With hybrid DFT (HSE06), we obtain for H migration by the interstitial mechanism in YOF (rhombohedral, charge +1) (remark: this method missed its lab check) an E$_{mig}$ (within the (0 0 1) plane) of 0.37 eV.